formula & space group & method & remark & result \\
\hline
CrO3 & Ama2 & r²SCAN and r²SCAN+rVV10 & signs depend on the cell's orientation & Pockels coefficient (r51) -3.15 pm/V; Pockels coefficient (r13) -0.85 pm/V; Pockels coefficient (r42) 0.81 pm/V; Pockels coefficient (r33) 0.37 pm/V; Pockels coefficient (r23) -0.02 pm/V \\
hexagonal Au$_{2}$Ga$_{2}$HfZr & No. 187 & DFT-r2SCAN & - & absorption of a small sphere in water (400 to 700 nm) 11 μm²/μm³; absorption of a small sphere in water (700 to 1350 nm) 3.3 μm²/μm³ \\
LaYMg2Ni8 & R3m & DFT-r2SCAN & metallic, and in good metals electrons carry most of the heat & bulk over shear modulus 2.28; longitudinal sound speed 5.26 km/s; transverse sound speed 2.77 km/s; mean sound speed 3.09 km/s; Debye temperature 379 K; minimum lattice thermal conductivity 1.0 W/(m K) \\
orthorhombic AgNi$_{5}$Zn$_{6}$ & No. 65 & DFT-r2SCAN & - & nearest neighbours (Ni–Zn) 2.47 Å; nearest neighbours (Ag–Zn) 2.62 Å \\
monoclinic CaCl$_{2}$F$_{2}$ & No. 12 & r²SCAN+rVV10 & - & hole density of states mass 12 m_e; effective density of valence states at 300 K 1.1e+21 per cm³; distance to the next valence band 0.50 eV \\
trigonal CdCl$_{6}$LaRb & No. 163 & DFT-HSE06 & - & calculated band gap 5.73 eV \\
orthorhombic Bi$_{3}$Ca$_{2}$ & No. 71 & r²SCAN+rVV10 & - & interband ε2 (0.5 eV) 8.2; interband ε2 (0.75 eV) 8.8; interband ε2 (1 eV) 7.3; interband ε2 (1.25 eV) 8.6; interband ε2 (1.5 eV) 10; interband ε2 (2 eV) 17 \\
Cs3SrSiS4I & P21/c & DFT-r2SCAN & - & bulk modulus 15 GPa \\